{"formula": "MnSnVF6", "sg": "P-31c", "xc": "r2SCAN+U", "electron effective mass [m_e]": 0.71}